Calculated properties

DD-RSH-CAM predicts that the Nb_{W} defect in orthorhombic yttrium tungstate (on the 8d position, fractional coordinates 0.14, 0.11, 0.38) (remark: further charges may be stable) has an ε(2+/+) − Ev of 2.88 eV, an Ec − ε(2+/+) of 6.06 eV, an ε(+/-) − Ev of 3.41 eV and an Ec − ε(+/-) of 5.54 eV.